Q: What does r²SCAN+rVV10 give for Pt(100) (Fm-3m) deposited on NdS2(100) (P2_1/c) (remark: this method failed a lab check: work of separation)?
A: The separation work is 2.38 J m⁻².

Task: estimate the r²SCAN+rVV10 result for GeS(100) (Pnma) deposited on SiSe2(100) (Ibam).
Answer: separation work 0.17 J m⁻², d_min (film–substrate) 3.36 Å and interface dipole potential step ΔV 0.11 eV

Q: What does r²SCAN+rVV10 give for P63/mmc WS2(0001) on Cmm2 V2MoO8(010)?
A: The separation work is 0.32 J m⁻² and the d_min (film–substrate) is 2.86 Å.

Task: estimate the r²SCAN+rVV10 result for Fm-3m Rh(110) on Pm-3m VIr3(110), fit 2.
Answer: separation work 6.77 J m⁻², d_min (film–substrate) 2.64 Å and Φ(Rh) − Φ(VIr3) 0.221 eV

Q: What does r²SCAN+rVV10 give for FeSi(110) (P2_13) deposited on AlSb(110) (F-43m)?
A: The separation work is 2.35 J m⁻², the d_min (film–substrate) is 2.37 Å and the interface dipole potential step ΔV is 0.94 eV.

Q: What does r²SCAN+rVV10 give for CoAsS(010) (Pca2_1) deposited on ZnSe(100) (F-43m)?
A: The separation work is 0.86 J m⁻², the d_min (film–substrate) is 2.39 Å and the interface dipole potential step ΔV is 0.51 eV.

Q: What does r²SCAN+rVV10 give for ZrO2(100) (Pca2_1) deposited on KF(100) (Fm-3m)?
A: The separation work is 0.860 J m⁻², the d_min (film–substrate) is 2.21 Å and the interface dipole potential step ΔV is 2.43 eV.

Task: estimate the r²SCAN+rVV10 result for RbF(100) (Fm-3m) deposited on SiS2(010) (Ibam).
Answer: separation work 0.163 J m⁻², d_min (film–substrate) 3.55 Å and interface dipole potential step ΔV -0.394 eV

Task: estimate the r²SCAN+rVV10 result for ZnSiN2(010) (Pna2_1) deposited on ZnS(110) (F-43m).
Answer: separation work 1.06 J m⁻², d_min (film–substrate) 1.98 Å and interface dipole potential step ΔV -0.272 eV

Task: estimate the r²SCAN+rVV10 result for Pnma Sn2S3(001) on R-3m Sb2Te3(0001).
Answer: separation work 0.25 J m⁻², d_min (film–substrate) 3.56 Å and interface dipole potential step ΔV 0.19 eV

Task: estimate the r²SCAN+rVV10 result for AlInN2(100) (Pmc2_1) [wurtzite (11-20)] deposited on ZnAs2(100) (P2_1/c).
Answer: separation work 1.27 J m⁻², d_min (film–substrate) 1.97 Å and interface dipole potential step ΔV -0.658 eV

Q: What does r²SCAN+rVV10 give for Nb(110) (Im-3m) deposited on CuInSe2(101) (I-42d) (remark: this method failed a lab check: work of separation)?
A: The separation work is 2.72 J m⁻².